With DFT-PBEsol, we obtain for LuLi$_{5}$F$_{8}$ [I$\bar{4}$m2, tetragonal] a stiffness matrix element C44 of 36.33 GPa, a Voigt-Reuss-Hill Poisson ratio ν$_{VRH}$ of 0.294, an aggregate compressional wave velocity V$_{P}$ of 5.383 km s⁻¹, an isotropic aggregate V$_{S}$ of 2.907 km s⁻¹ and a Debye temperature derived from elastic moduli of 452.3 K.
Calculations on C$_{14}$H$_{10}$O$_{6}$U [C2/m, monoclinic] with r²SCAN and r²SCAN+rVV10 yield an ε$_{inf}$ of 3.10, an ionic dielectric constant of 1.27, a real part of the refractive index of 1.76, a birefringence of 0.335, a reflectance in the transparent region below the gap of 0.076 and an electronic part of the polarisability (α$_{el}$) of 32.1 Å³ per formula unit.
With DFT-r2SCAN, we obtain for Sc$_{2}$Pd$_{3}$Si$_{5}$ [Ibam, orthorhombic] a DOS at E$_{F}$ of 0.30 per eV per atom.
In the lab, MnBi (P63/mmc) shows a saturation magnetisation of 0.848 T (0 K). Calculations on low-temperature phase manganese bismuth with r²SCAN with spin–orbit coupling yield a theoretical maximum energy product of 179 kJ/m³ and a spin magnetization of 0.95 T.
Calculations on ScTi$_{2}$Zn$_{6}$ [P6/mmm, hexagonal] (at the lattice parameters of ScZr$_{2}$Zn$_{6}$) with DFT-r2SCAN yield a mean distance to the closest neighbouring atom of 2.600 Å and a mean bond length between the Ti site and its 14 nearest neighbours of 2.977 Å.
With DFT-r2SCAN, we obtain for Mg$_{2}$Ag$_{4}$In [P1, triclinic] an average Bader charge of Mg of 1.51 e, an average Bader charge of Ag of -0.68 e and an average Bader charge of In of -0.28 e.
Calculations on the (11$\bar{2}$0) Mn$_{9}$Cu$_{2}$Al$_{5}$ surface [R$\bar{3}$m, rhombohedral] with DFT-r2SCAN yield a γ$_{surf}$ of 1.56 J m⁻².
With r²SCAN+U, we obtain for CeU$_{2}$O$_{7}$ [C2/m, monoclinic] an E$_{hull}$ of 62 meV per atom and a ρ$_{calc}$ of 9.02 g/cm³.